DFT results

Sr<sub>3</sub>As<sub>4</sub> (space group Fdd2, orthorhombic), 300 K by r²SCAN+rVV10 => κ<sub>L</sub> along a in a single 100 nm grain 1.4 W/m-K, intragrain lattice thermal conductivity along b for a grain size of 100 nm 1.2 W/m-K, c-axis κ<sub>ph</sub> within one 100 nm crystallite 1.3 W/m-K